SevenNet-0 (machine-learned potential) gives Sc<sub>3</sub>Co<sub>4</sub>Zn (R-3m) an enthalpy of formation of -0.32 eV atom⁻¹. DFT-PBEsol gives CuNi2Si (P4/mmm) an enthalpy of formation of -0.39 eV atom⁻¹. DFT-r2SCAN gives Rb2V2BrCl5 (Amm2) (remark: not the ground state; doubtful: the run may have ended in a false, metastable or unconverged electronic or spin state) an enthalpy of formation of -1.86 eV atom⁻¹. PET-OMat-S (machine-learned potential) gives Lu<sub>2</sub>C (P-3m1) an enthalpy of formation of -0.38 eV atom⁻¹.